{"compound": "germanium disulphide", "space_group": "No. 55", "system": "gap: HSE06, wavelength: 589, thickness: 500", "method": "r²SCAN with independent particles and HSE06's gap, where absorption reaches 1 per μm", "remark": "0.36 eV above the gap", "photon energy at α = 1 × 10⁴ cm⁻¹ [eV]": 2.77}
{"compound": "Sc2Se4Zn", "space_group": "No. 62", "system": "gap: G0W0, wavelength: 589, thickness: 500", "method": "r²SCAN with independent particles and G0W0's gap, where absorption reaches 1 per μm", "remark": "0.43 eV above the gap", "photon energy at α = 1 × 10⁴ cm⁻¹ [eV]": 3.01}
{"compound": "Cu3NaS2", "space_group": "No. 227", "method": "r²SCAN with independent particles and HSE06's gap, where absorption reaches 1 per μm", "remark": "0.44 eV above the gap", "photon energy at α = 1 × 10⁴ cm⁻¹ [eV]": 2.84}
{"compound": "MgN2O3Ta2", "space_group": "No. 63", "method": "r²SCAN with independent particles and HSE06's gap, where absorption reaches 1 per μm", "remark": "by direct transitions alone, 0.19 eV above the indirect gap", "photon energy at α = 1 × 10⁴ cm⁻¹ [eV]": 3.35}
{"compound": "Cl3H20N3Si4", "space_group": "No. 3", "system": "gap: HSE06, wavelength: 589, thickness: 500", "method": "r²SCAN+rVV10 with independent particles and HSE06's gap, where absorption reaches 1 per μm", "photon energy at α = 1 × 10⁴ cm⁻¹ [eV]": 3.93}
{"compound": "In2MgP4Sn", "space_group": "No. 121", "method": "r²SCAN+rVV10 with independent particles and r²SCAN+rVV10's gap, where absorption reaches 1 per μm", "photon energy at α = 1 × 10⁴ cm⁻¹ [eV]": 1.51}
{"compound": "CsN2Ta", "space_group": "No. 122", "method": "r²SCAN+rVV10 with independent particles and HSE06's gap, where absorption reaches 1 per μm", "remark": "by direct transitions alone, 0.08 eV above the indirect gap", "photon energy at α = 1 × 10⁴ cm⁻¹ [eV]": 3.32}
{"compound": "Zn3Al4Zr3N10", "space_group": "R3m", "system": "gap: HSE06, wavelength: 589, thickness: 500", "method": "r²SCAN with independent particles and HSE06's gap, where absorption reaches 1 per μm", "remark": "by direct transitions alone, 1.08 eV above the indirect gap", "photon energy at α = 1 × 10⁴ cm⁻¹ [eV]": 3.46}
{"compound": "F2HgK2", "space_group": "No. 139", "method": "r²SCAN+rVV10 with independent particles and HSE06's gap, where absorption reaches 1 per μm", "remark": "by direct transitions alone, 1.79 eV above the indirect gap", "photon energy at α = 1 × 10⁴ cm⁻¹ [eV]": 3.05}
{"compound": "Li2CeN2", "space_group": "P-3m1", "method": "r²SCAN with independent particles and r²SCAN's gap, where absorption reaches 1 per μm", "remark": "by direct transitions alone, 0.32 eV above the indirect gap", "photon energy at α = 1 × 10⁴ cm⁻¹ [eV]": 1.76}
{"compound": "AsNaSn", "space_group": "No. 186", "method": "r²SCAN+rVV10 with independent particles and r²SCAN+rVV10's gap, where absorption reaches 1 per μm", "remark": "by direct transitions alone, 1.00 eV above the indirect gap", "photon energy at α = 1 × 10⁴ cm⁻¹ [eV]": 1.49}
{"compound": "C2K2Pd", "space_group": "No. 164", "method": "r²SCAN+rVV10 with independent particles and HSE06's gap, where absorption reaches 1 per μm", "remark": "by direct transitions alone, 0.03 eV above the indirect gap", "photon energy at α = 1 × 10⁴ cm⁻¹ [eV]": 2.32}
{"compound": "gallium(II) oxide", "space_group": "No. 61", "method": "r²SCAN+rVV10 with independent particles and HSE06's gap, where absorption reaches 1 per μm", "photon energy at α = 1 × 10⁴ cm⁻¹ [eV]": 3.25}
{"compound": "AlN2Nb", "space_group": "No. 194", "method": "r²SCAN+rVV10 with independent particles and HSE06's gap, where absorption reaches 1 per μm", "remark": "by direct transitions alone, 0.52 eV above the indirect gap", "photon energy at α = 1 × 10⁴ cm⁻¹ [eV]": 2.00}
{"compound": "Na12S12SiTi2", "space_group": "No. 114", "system": "gap: HSE06, wavelength: 589, thickness: 500", "method": "r²SCAN with independent particles and HSE06's gap, where absorption reaches 1 per μm", "photon energy at α = 1 × 10⁴ cm⁻¹ [eV]": 3.46}
{"compound": "Be4O5Zn", "space_group": "No. 4", "system": "gap: HSE06, wavelength: 589, thickness: 500", "method": "r²SCAN with independent particles and HSE06's gap, where absorption reaches 1 per μm", "photon energy at α = 1 × 10⁴ cm⁻¹ [eV]": 6.88}
{"compound": "Ba2RbS5Sb", "space_group": "No. 140", "method": "r²SCAN with independent particles and HSE06's gap, where absorption reaches 1 per μm", "remark": "0.43 eV above the gap", "photon energy at α = 1 × 10⁴ cm⁻¹ [eV]": 1.95}
{"compound": "Cl6MgTi", "space_group": "No. 146", "system": "gap: G0W0, wavelength: 238, thickness: 500", "method": "r²SCAN+rVV10 with independent particles and G0W0's gap, where absorption reaches 1 per μm", "photon energy at α = 1 × 10⁴ cm⁻¹ [eV]": 4.44}
{"compound": "Se5Te", "space_group": "No. 3", "method": "r²SCAN with independent particles and optB86b-vdW's gap, where absorption reaches 1 per μm", "remark": "by direct transitions alone, 0.19 eV above the indirect gap", "photon energy at α = 1 × 10⁴ cm⁻¹ [eV]": 0.48}
{"compound": "Cu3K3P2", "space_group": "No. 166", "method": "an independent-particle absorption spectrum (r²SCAN, shifted to HSE06's gap)", "photon energy at α = 1 × 10⁴ cm⁻¹ [eV]": 2.10, "electronic contribution to the relative permittivity at the independent-particle level": 6.78, "spread of the absorption onset energy E_onset between polarisations [eV]": 0.53, "calculated offset of the absorption edge above E_g [eV]": 0.02}
{"compound": "BrCl3Pb", "space_group": "No. 2", "system": "gap: HSE06, wavelength: 589, thickness: 500", "method": "r²SCAN+rVV10 with independent particles and HSE06's gap, where absorption reaches 1 per μm", "remark": "by direct transitions alone, 0.44 eV above the indirect gap", "photon energy at α = 1 × 10⁴ cm⁻¹ [eV]": 3.60}
{"compound": "CaGe2O5", "space_group": "No. 2", "system": "gap: G0W0, wavelength: 589, thickness: 500", "method": "r²SCAN with independent particles and G0W0's gap, where absorption reaches 1 per μm", "remark": "0.44 eV above the gap", "photon energy at α = 1 × 10⁴ cm⁻¹ [eV]": 5.91}
{"compound": "BaClO2Sb", "space_group": "No. 63", "method": "an independent-particle absorption spectrum (r²SCAN, shifted to HSE06's gap)", "photon energy at α = 1 × 10⁴ cm⁻¹ [eV]": 4.68, "electronic contribution to the relative permittivity at the independent-particle level": 3.80, "Abbe's number": 29.2, "spread of the absorption onset energy E_onset between polarisations [eV]": 0.71, "350 nm birefringence": 0.132, "refractive index n (λ = 350 nm)": 2.11}
{"compound": "F2O3P4Si2", "space_group": "No. 4", "method": "r²SCAN+rVV10 with independent particles and HSE06's gap, where absorption reaches 1 per μm", "photon energy at α = 1 × 10⁴ cm⁻¹ [eV]": 1.70}
{"compound": "AsPRb2Zn2", "space_group": "No. 187", "method": "r²SCAN+rVV10 with independent particles and HSE06's gap, where absorption reaches 1 per μm", "photon energy at α = 1 × 10⁴ cm⁻¹ [eV]": 1.25}
{"compound": "delafossite copper(I) gallium oxide", "space_group": "No. 166", "system": "gap: HSE06, wavelength: 290, thickness: 500", "method": "r²SCAN+rVV10 with independent particles and HSE06's gap, where absorption reaches 1 per μm", "remark": "by direct transitions alone, 1.93 eV above the indirect gap", "photon energy at α = 1 × 10⁴ cm⁻¹ [eV]": 4.43}
{"compound": "AsMg3P", "space_group": "No. 148", "method": "r²SCAN+rVV10 with independent particles and r²SCAN+rVV10's gap, where absorption reaches 1 per μm", "photon energy at α = 1 × 10⁴ cm⁻¹ [eV]": 2.10}
{"compound": "defect chalcopyrite cadmium aluminum selenide", "method": "r²SCAN with independent particles and rev-vdW-DF2's gap, where absorption reaches 1 per μm", "photon energy at α = 1 × 10⁴ cm⁻¹ [eV]": 2.04}
{"compound": "Na2Rb6S9Sb2", "space_group": "No. 164", "method": "r²SCAN with independent particles and HSE06's gap, where absorption reaches 1 per μm", "remark": "1.27 eV above the gap", "photon energy at α = 1 × 10⁴ cm⁻¹ [eV]": 3.29}
{"compound": "In3PSe3Sn", "space_group": "No. 156", "method": "an independent-particle absorption spectrum (r²SCAN, shifted to HSE06's gap)", "remark": "by direct transitions alone, 0.09 eV above the indirect gap", "photon energy at α = 1 × 10⁴ cm⁻¹ [eV]": 0.93}
{"compound": "Li2MgN2Zn", "space_group": "No. 160", "method": "r²SCAN+rVV10 with independent particles and HSE06's gap, where absorption reaches 1 per μm", "photon energy at α = 1 × 10⁴ cm⁻¹ [eV]": 2.70}
{"compound": "antimony sulphoiodide", "space_group": "No. 12", "method": "r²SCAN+rVV10 with independent particles and r²SCAN+rVV10's gap, where absorption reaches 1 per μm", "remark": "by direct transitions alone, 0.22 eV above the indirect gap", "photon energy at α = 1 × 10⁴ cm⁻¹ [eV]": 1.81}